Calculated properties

ScCuSeS in #156 | r2SCAN | density 4.62 g/cm3 | energy above the lowest-energy combination of other phases 15 meV per atom | cohesive energy Ec 4.73 eV per atom